La2H2ICl3 (P3m1) by r2SCAN shifted to the HSE06 gap with spin–orbit coupling => absorption threshold for vertical transitions at α = 1 μm⁻¹ 4.24 eV, computed absorption onset relative to the band gap 0.03 eV, absorption threshold for vertical transitions at α = 10 μm⁻¹ 4.74 eV, 589 nm absorption coefficient due to k-conserving transitions 0.00 per μm, η_max of an ideal 0.5 μm thick solar cell (direct transitions only) 0.0 %